{"formula": "KTlH2F4", "sg": "I422", "xc": "DFT-HSE06", "minimum optical phonon frequency ω_min at the Γ point (imaginary modes negative) [1/cm]": 64.12}
{"formula": "BaLaNO", "sg": "R3m", "case": "+1% biaxial strain in the (10-10) plane", "xc": "DFT-r2SCAN", "minimum optical phonon frequency ω_min at the Γ point (imaginary modes negative) [1/cm]": 53.71}
{"formula": "GeSe3Sn2", "sg": "P3m1", "case": "-0.8% biaxial strain in the (11-20) plane", "xc": "DFT-r2SCAN", "minimum optical phonon frequency ω_min at the Γ point (imaginary modes negative) [1/cm]": 45.64}
{"formula": "Br6Li2Ru", "sg": "R-3", "xc": "rVV10", "minimum optical phonon frequency ω_min at the Γ point (imaginary modes negative) [1/cm]": 60.09}
{"formula": "cristobalite-type NOP", "sg": "I2_12_12_1", "case": "+2% biaxial strain in the (010) plane", "xc": "DFT-PBEsol", "minimum optical phonon frequency ω_min at the Γ point (imaginary modes negative) [1/cm]": 196.5, "average lattice thermal conductivity at room temperature [W/m·K]": 42.79, "isotopically pure lattice thermal conductivity κ_pure at room temperature, averaged over x, y and z [W/m·K]": 42.84}
{"formula": "In2NiPd", "sg": "P4/mmm", "case": "+4.5% shear strain between [001] and [100]", "xc": "DFT-PBEsol", "minimum optical phonon frequency ω_min at the Γ point (imaginary modes negative) [1/cm]": 44.59}
{"formula": "Ge2Pb3Si", "sg": "P3m1", "xc": "DFT-PBEsol", "remark": "metallic, and in good metals electrons carry most of the heat; the lattice part leaves out scattering by electrons, so may be too high", "minimum optical phonon frequency ω_min at the Γ point (imaginary modes negative) [1/cm]": 27.05, "average lattice thermal conductivity at room temperature [W/m·K]": 12.47, "lattice thermal conductivity perpendicular to the c axis at room temperature [W/m·K]": 12.35, "κ_L along the c axis at room temperature [W/m·K]": 12.71, "isotopically pure lattice thermal conductivity κ_pure at room temperature, averaged over x, y and z [W/m·K]": 12.73}
{"formula": "NiPdTi2", "sg": "P4mm", "xc": "DFT-r2SCAN", "minimum optical phonon frequency ω_min at the Γ point (imaginary modes negative) [1/cm]": 132.3}
{"formula": "Sr2AuAl", "sg": "R3m", "xc": "DFT-PBEsol", "minimum optical phonon frequency ω_min at the Γ point (imaginary modes negative) [1/cm]": 74.60}
{"formula": "Cu2GeZr", "sg": "Fm-3m", "xc": "DFT-r2SCAN", "minimum optical phonon frequency ω_min at the Γ point (imaginary modes negative) [1/cm]": 129.2}
{"formula": "AgGa3Sr2", "sg": "Pmm2", "xc": "DFT-PBEsol", "minimum optical phonon frequency ω_min at the Γ point (imaginary modes negative) [1/cm]": 78.25}
{"formula": "PtTe5", "sg": "P2/m", "xc": "HSEsol", "minimum optical phonon frequency ω_min at the Γ point (imaginary modes negative) [1/cm]": 31.38}
{"formula": "AlCrNiTi", "sg": "F-43m", "case": "+2.4% uniaxial strain along [001], other dimensions held", "xc": "DFT-HSE06", "minimum optical phonon frequency ω_min at the Γ point (imaginary modes negative) [1/cm]": 133.5}
{"formula": "ScGe2", "sg": "Cmcm", "case": "+2% biaxial strain in the (001) plane, other dimensions held", "xc": "PET-OMat-S (machine-learned potential)", "minimum optical phonon frequency ω_min at the Γ point (imaginary modes negative) [1/cm]": 75.32}
{"formula": "AuPSr2", "sg": "R-3m", "xc": "DFT-PBEsol", "minimum optical phonon frequency ω_min at the Γ point (imaginary modes negative) [1/cm]": 67.00, "average lattice thermal conductivity at room temperature [W/m·K]": 1.169, "lattice thermal conductivity perpendicular to the c axis at room temperature [W/m·K]": 1.238, "κ_L along the c axis at room temperature [W/m·K]": 1.030, "isotopically pure lattice thermal conductivity κ_pure at room temperature, averaged over x, y and z [W/m·K]": 1.169}
{"formula": "CaSiSr", "sg": "P4_2/mmc", "xc": "DFT-PBEsol", "minimum optical phonon frequency ω_min at the Γ point (imaginary modes negative) [1/cm]": 52.27}
{"formula": "Al3Cu2", "sg": "P-3m1", "case": "+2% uniaxial strain along [11-20], other dimensions held", "xc": "PET-MAD-S 1.6 (machine-learned potential)", "minimum optical phonon frequency ω_min at the Γ point (imaginary modes negative) [1/cm]": 112.8}
{"formula": "Br2GeI", "sg": "C2/m", "case": "at 6 GPa", "xc": "r2SCAN+D3(BJ)", "minimum optical phonon frequency ω_min at the Γ point (imaginary modes negative) [1/cm]": 40.15}
{"formula": "PbSi7", "sg": "Cm", "xc": "GFN1-xTB (tight binding)", "minimum optical phonon frequency ω_min at the Γ point (imaginary modes negative) [1/cm]": 36.58}
{"formula": "CuRhTe4", "sg": "P2/m", "case": "at 8 GPa", "xc": "DFT-PBEsol", "minimum optical phonon frequency ω_min at the Γ point (imaginary modes negative) [1/cm]": 80.41}
{"formula": "WPd2", "sg": "Immm", "case": "+2% biaxial strain in the (001) plane", "xc": "PET-MAD-S 1.6 (machine-learned potential)", "minimum optical phonon frequency ω_min at the Γ point (imaginary modes negative) [1/cm]": 103.7}
{"formula": "Ca2PdSn", "sg": "P4/mmm", "xc": "PET-OMAD-S (machine-learned potential)", "minimum optical phonon frequency ω_min at the Γ point (imaginary modes negative) [1/cm]": 76.80}
{"formula": "beta-Sn", "sg": "I4_1/amd", "case": "+1% biaxial strain in the (110) plane", "xc": "GFN1-xTB (tight binding)", "minimum optical phonon frequency ω_min at the Γ point (imaginary modes negative) [1/cm]": -56.73}
{"formula": "AuCa2Pt", "sg": "P4/mmm", "xc": "DFT-PBEsol", "minimum optical phonon frequency ω_min at the Γ point (imaginary modes negative) [1/cm]": 62.30, "phonon-limited in-plane resistivity ρ_ab at room temperature [μΩ-cm]": 10.78, "e-ph resistivity at room temperature (I ∥ c) [μΩ-cm]": 11.64, "λ": 0.288, "mean free path of electrons at room temperature [nm]": 12.31}